Simulation summary

Formula; Method; Remark; Result
R-3m TlErS2(0001) on I-42d MgSiAs2(110); r²SCAN+rVV10; -; "W_sep 0.24 J/m^2; shortest interatomic distance across the interface 2.99 Å; interfacial dipole -0.36 eV"
hexagonal silicon nitride (0001) with a pyrochlore bismuth iridate (111) overlayer; r²SCAN+rVV10; this method failed a lab check: work of separation; W_sep 3.33 J/m^2
ReO3-type scandium fluoride (110) with a cubic strontium fluoride (110) overlayer; r²SCAN+rVV10; -; "W_sep 1.33 J/m^2; shortest interatomic distance across the interface 2.11 Å; interfacial dipole -4.92 eV"
cubic boron nitride (110) with a rhombohedral trinickel diselenide (011̄2) overlayer; r²SCAN+rVV10; this method failed a lab check: work of separation; W_sep 0.247 J/m^2
P4/nmm SrHCl(001) on I4/mmm Ca4Sb2O(001); r²SCAN+rVV10; -; "W_sep 0.337 J/m^2; shortest interatomic distance across the interface 2.91 Å; interfacial dipole -0.475 eV"
cubic Laves phase MgCu₂(100) with a body-centered cubic lithium(100) overlayer; r²SCAN+rVV10; -; "W_sep 1.94 J/m^2; shortest interatomic distance across the interface 2.56 Å; work function of Li minus that of MgCu₂ -1.24 eV"
I4/mmm Cs2HgO2(001) on Fm-3m ScN(100); r²SCAN+rVV10; -; "W_sep 0.379 J/m^2; shortest interatomic distance across the interface 2.43 Å; interfacial dipole -3.27 eV"
cubic hafnium oxide (111) with a D88 pentatitanium trisilicide (0001) overlayer; r²SCAN+rVV10; this method failed a lab check: work of separation; W_sep 1.74 J/m^2
I4/mcm CoSn2(110) on P42/mnm MgSb2O6(101); r²SCAN+rVV10; this method failed a lab check: work of separation; W_sep 1.42 J/m^2
monoclinic lanthanum oxyorthosilicate (100) with a cubic MgAg(100) overlayer; r²SCAN+rVV10; this method failed a lab check: work of separation; W_sep 0.921 J/m^2
pentatitanium trisilicide (101̄0) (Mn5Si3 structure)/lead(111) interface; r²SCAN+rVV10; -; "W_sep 1.47 J/m^2; min(W_sep, 2γ_metal) 0.93 J/m^2; contact angle θ 0 degrees; film–substrate separation 2.27 Å"
I-42d AgAlTe2(110) on I-42d CdSnAs2(110); r²SCAN+rVV10; -; "W_sep 1.08 J/m^2; shortest interatomic distance across the interface 2.42 Å; interfacial dipole 0.05 eV"